Computed values

We ran r²SCAN+rVV10 shifted to the HSE06 gap on C₁₀H₈F₂O₂ [P1, #1] and found that its refractive index at long wavelengths is 1.70, its electronic permittivity is 2.89, its refractive index at 589 nm is 1.73, its birefringence at long wavelengths is 0.193, its birefringence at 589 nm is 0.216 and its Abbe number is 29.

We ran r²SCAN+rVV10 shifted to the HSE06 gap on Tl3TbEr2Te6 [C2/m] and found that its refractive index at long wavelengths is 3.01, its electronic permittivity is 9.06, its refractive index at 589 nm is 3.50, its birefringence at long wavelengths is 0.079, its birefringence at 589 nm is 0.078 and its onset of direct absorption at 1 per μm is 2.38 eV.

We ran r²SCAN+rVV10 shifted to the HSE06 gap on C₅H₃NOS [P2₁/c, #14] and found that its refractive index at long wavelengths is 1.86, its electronic permittivity is 3.46, its refractive index at 589 nm is 1.94, its birefringence at long wavelengths is 0.627, its birefringence at 589 nm is 0.726 and its Abbe number is 14.

We ran r²SCAN+rVV10 shifted to the HSE06 gap on Li₂ThSnSe₄ [P2/m, #10] and found that its refractive index at long wavelengths is 2.87, its electronic permittivity is 8.25, its refractive index at 589 nm is 3.30, its birefringence at long wavelengths is 0.280, its birefringence at 589 nm is 0.483 and its onset of direct absorption at 1 per μm is 2.30 eV.

We ran r²SCAN+rVV10 shifted to the HSE06 gap on CaIn2Se4 [Cmcm] and found that its refractive index at long wavelengths is 3.01, its electronic permittivity is 9.08, its refractive index at 589 nm is 3.30, its birefringence at long wavelengths is 0.195, its birefringence at 589 nm is 0.502 and its onset of direct absorption at 1 per μm is 1.23 eV.

We ran r²SCAN+rVV10 shifted to the HSE06 gap on AgAuO₂ [C2/m, #12] and found that its refractive index at long wavelengths is 2.86, its electronic permittivity is 8.16, its refractive index at 589 nm is 3.01, its birefringence at long wavelengths is 0.905, its birefringence at 589 nm is 1.120 and its onset of direct absorption at 1 per μm is 1.52 eV.

When KLiPuCl₅ [C2/c, #15] is calculated with r²SCAN+rVV10 shifted to the HSE06 gap, the refractive index at long wavelengths is 1.62, the electronic permittivity is 2.63, the refractive index at 589 nm is 1.64, the birefringence at long wavelengths is 0.012, the birefringence at 589 nm is 0.009 and the Abbe number is 45.

We ran r²SCAN+U shifted to the HSE06 gap on MgNi2Fe3Sb(PO4)6 [P1] and found that its refractive index at long wavelengths is 1.74, its electronic permittivity is 3.03, its refractive index at 589 nm is 1.77, its birefringence at long wavelengths is 0.022, its birefringence at 589 nm is 0.017 and its onset of direct absorption at 1 per μm is 1.73 eV.

When C₁₀H₆N₄O₄S₂ [P2₁/c, #14] is calculated with r²SCAN+rVV10 shifted to the HSE06 gap, the refractive index at long wavelengths is 2.14, the electronic permittivity is 4.56, the refractive index at 589 nm is 2.89, the birefringence at long wavelengths is 0.480, the birefringence at 589 nm is 1.683 and the onset of direct absorption at 1 per μm is 2.10 eV.

We ran r²SCAN+rVV10 shifted to the HSE06 gap on Rb₂U₂SnTe₆ [C2/m, #12] and found that its refractive index at long wavelengths is 2.92, its electronic permittivity is 8.50, its birefringence at long wavelengths is 0.984, its birefringence at 589 nm is 1.860 and its onset of direct absorption at 1 per μm is 1.42 eV.

When RbOsO₄F [C2/m, #12] is calculated with r²SCAN shifted to the HSE06 gap, the refractive index at long wavelengths is 1.72, the electronic permittivity is 2.95, the refractive index at 589 nm is 1.77, the birefringence at long wavelengths is 0.024, the birefringence at 589 nm is 0.024 and the Abbe number is 18.

We ran r²SCAN+rVV10 shifted to the HSE06 gap on Eu4OI6 [P63mc] and found that its refractive index at long wavelengths is 2.07, its electronic permittivity is 4.28, its refractive index at 589 nm is 2.14, its birefringence at long wavelengths is 0.020, its birefringence at 589 nm is 0.027 and its Abbe number is 17.